First-principles data

r²SCAN+rVV10 gives triclinic PdSe₄S₂I₂ (010) (P1̄) a VBM depth below vacuum of 5.7 eV.
r²SCAN+D3(BJ) gives the (010) surface of Cd3ZnS3Se (Cm) (10.2 Å film) a VBM depth below vacuum of 6.2 eV.
r2SCAN predicts that the (001) surface of Cd2Si2AsP3 (C2) (ending in half a plane of As over Cd, from the bulk band edges) has a VBM depth below vacuum of 4.9 eV.
HSE06 predicts that monoclinic CaAlSiO₄F (110) (C2/c) (Ca termination above O, from the bulk band edges) has a VBM depth below vacuum of 5.3 eV.
HSE06 gives cubic VIrGe (311) (F4̄3m) (half a layer of Ir termination above Ge, from the bulk band edges) a VBM depth below vacuum of 5.0 eV.
r2SCAN predicts that orthorhombic Al₂GeO₅ (010) (Cmcm) (2 O termination above 2 Al, from the bulk band edges) has a VBM depth below vacuum of 8.7 eV.
PBEsol predicts that a neutral S-on-Se antisite in a sheet of Ga4TeSeS2 (32-atom cell) (remark: doubtful) has a VBM depth below vacuum of 5.6 eV.
rev-vdW-DF2 predicts that the (110) surface of PbO2 (I4/m) (15.9 Å film) has a VBM depth below vacuum of 7.9 eV.